Simulation summary

- Cs4NaCuO2Se in P4/mmm: HSE06 theoretical least direct gap 2.26 eV, theoretical band gap with spin-orbit coupling 2.23 eV